Calculated properties

1. Bi₅Ir₂O₁₂ (C2/m), (101̄) surface: r2SCAN adsorption energy of H₂O calculated with the r²SCAN functional -0.72 eV, adsorption energy of NH₃ calculated with the r²SCAN functional -0.58 eV, adsorption energy of H₂O relative to that of NH₃ at the r²SCAN level -0.145 eV